Calculated properties

amorphous Al80Zr20 oxide
functional: r2SCAN+rVV10
remark: a learned potential made the glass
harmonic heat capacity (100 K): 0.199 J/(g K)
harmonic heat capacity (150 K): 0.347 J/(g K)
harmonic heat capacity (200 K): 0.476 J/(g K)
harmonic heat capacity (250 K): 0.581 J/(g K)
harmonic heat capacity (300 K): 0.662 J/(g K)
harmonic heat capacity (400 K): 0.772 J/(g K)